Simulation summary

Pd₄Au₃Ag₂In₃ (P3̄m1) was studied in PBEsol, where its volume of the conventional unit cell equals 201.7 Å³, its number of atoms in the cell equals 12 and its volume per atom equals 16.81 Å³.
TiNb2O7 (Cm) was studied in r²SCAN, where its unit cell volume equals 800.4 Å³ and its number of atoms in the cell equals 60.
Within r²SCAN, SrPtPb (Pnma) is found to have a cell volume (12 atoms) of 309.6 Å³.
Within r²SCAN, LaHfO (P2₁/m) is found to have a unit cell volume of 1481 Å³, a number of atoms in the cell of 78 and a volume per atom of 18.99 Å³.
Within r²SCAN, FeAl₂CrO₆ (R3) is found to have a cell volume (hexagonal axes) of 275.1 Å³ and a number of atoms in the cell of 30.
Within r²SCAN, ScHf₄N₄ (I4/m) is found to have a volume of the unit cell of 232.1 Å³ and a number of atoms in the cell of 18.
Within PBEsol, Cs₂ZnSiTe₄ (I4̄2m) is found to have a unit cell volume of 563.0 Å³, a number of atoms in the cell of 16 and a volume per atom of 35.19 Å³.
EuTiO₃Br (C2/m) was studied in r²SCAN, where its volume of the unit cell equals 391.0 Å³ and its number of formula units Z equals 4.
Within PBEsol, Mg₂Co₃Pt₃C₂ (P4̄m2) is found to have a conventional cell volume (10 atoms) of 124.6 Å³.
Within PET-OMAD-S (machine-learned potential), RhCuAl4 (I422) is found to have a unit cell volume of 178.2 Å³ and a number of atoms in the cell of 12.
MnNiSn (F4̄3m) was studied in MS-PBEl, where its unit cell volume (12 atoms) equals 203.6 Å³ and its volume per atom equals 16.96 Å³.
Within r²SCAN, LuZrPt₂Pb (P4₂/mnm) is found to have a cell volume V (20 atoms) of 410.6 Å³.